According to r2SCAN meta-GGA, the (10-10) surface of Tl3AsO4 (space group P63) (ending in Tl over O and Tl) has a calculated gap at face of 2.88 eV.
At the r²SCAN+rVV10 level, the (10-10) surface of PbSe (space group P63mc) (ending in Se over 2 Pb) shows a calculated gap at face of 0.34 eV.
At the r2SCAN meta-GGA level, MgB2C2(112) surface (space group Cmce) (top layer half a plane of B4C2, then C) shows a calculated gap at face of 0.00 eV.
According to r2SCAN meta-GGA, Ta2Zn3O8(110) surface (space group C2/c) (top layer 2 O, then Zn) has a calculated gap at face of 4.11 eV.
At the r²SCAN+rVV10 level, In4Bi2S9(001) surface (space group P21/m) (top layer Bi, then S (out of InS2), S, InS (out of InS2) and In) shows a calculated gap at face of 0.82 eV.
According to r²SCAN+rVV10, Ga2Sr3As4(110) surface (space group C2/c) (top layer half a plane of Sr, then As) has a calculated gap at face of 1.07 eV.
According to r2SCAN meta-GGA, the (01-12) surface of LiSbF6 (space group R-3) (ending in F over 2 F) has a calculated gap at face of 5.93 eV.
At the r²SCAN+rVV10 level, the (011) surface of SrGa2Te4 (space group Cccm) (ending in 2 Te over SrGa2) shows a calculated gap at face of 0.67 eV.
According to r2SCAN meta-GGA, Sc2Se2S(10-1) surface (space group C2/m) (top layer Sc2Se2S, then Sc2Se2S) has a calculated gap at face of 1.01 eV.
According to r2SCAN meta-GGA, BeLiSb(11-20) surface (space group P63mc) (top layer BeLiSb, then BeLiSb) has a calculated gap at face of 0.59 eV.
At the r2SCAN meta-GGA level, CrCuCaS3(100) surface (space group P21/m) (top layer Cu, then S) shows a calculated gap at face of 0.70 eV.
At the r²SCAN+rVV10 level, ZnBaCl4(001) surface (space group Pbcn) (top layer Cl, then Cl and BaZn) shows a calculated gap at face of 5.37 eV.
According to r²SCAN+U, iron(II) oxide(11-1) surface (space group C2/c) (top layer O, then 2 Fe) has a calculated gap at face of 1.30 eV.
At the r²SCAN+rVV10 level, the (100) surface of Cs2AgSbCl6 double perovskite (space group Fm-3m) (ending in half a plane of Cs2Cl2 over AgSbCl4) shows a calculated gap at face of 1.36 eV.
According to r2SCAN meta-GGA, xenotime-type lutetium arsenate(100) surface (top layer O, then LuAsO2) has a calculated gap at face of 4.24 eV.
According to r2SCAN meta-GGA, the (101) surface of HfTi2Pt4Sb4 (space group I-42m) (ending in half a plane of Sb over Pt) has a calculated gap at face of 0.12 eV.
At the r²SCAN+rVV10 level, B2 barium telluride(321) surface (top layer BaTe, then BaTe) shows a calculated gap at face of 1.11 eV.
According to r2SCAN meta-GGA, half-Heusler PdYSb(100) surface (top layer half a plane of Pd, then YSb) has a calculated gap at face of 0.00 eV.
According to r2SCAN meta-GGA, AgSnO5P(110) surface (space group C2/c) (top layer Ag, then O and OP) has a calculated gap at face of 1.95 eV.